Within r²SCAN, CdPt<sub>3</sub> (space group Cmmm) is found to have a maximum phonon wavenumber of 212 1/cm, an average phonon frequency of 117 1/cm, a Debye temperature from the first moment of the phonon density of states of 225 K, a widest phononic band gap of 0 1/cm, a ZPE of 21.8 meV atom⁻¹ and a specific heat at constant volume at 298 K of 0.139 kJ/(kg K).

Within HSE06 + spin-orbit coupling, Ca<sub>4</sub>In<sub>2</sub>N (space group I4<sub>1</sub>/amd) is found to have an intrinsic conductivity per unit relaxation time (σ/τ) at T = 300 K of 160 ×10¹⁸ per Ω m s, an intrinsic conductivity per unit relaxation time (σ/τ) at T = 600 K of 160 ×10¹⁸ per Ω m s and an intrinsic conductivity per unit relaxation time (σ/τ) at T = 900 K of 150 ×10¹⁸ per Ω m s.